Simulation summary

formula	space group	functional	result
vanadium dioxide	P2_1/c, no. 14	r2SCAN+D3(BJ)-ATM	conventional cell volume 109.0 Å³; number of atoms in the cell 12; volume per atom 9.081 Å³
otavite (CdCO3)	R-3c	BEEF-vdW	unit cell volume (hexagonal axes) 365.7 Å³; number of atoms in the cell 30; volume per atom 12.19 Å³
La2Cu2S5	P42/m	DFT-PBEsol	unit cell volume 383.3 Å³; number of formula units Z 2; volume per atom 21.30 Å³
K2NiF4-type dicalcium silicate	-	PET-OMat-S (machine-learned potential)	unit cell volume (Z = 2) 152.7 Å³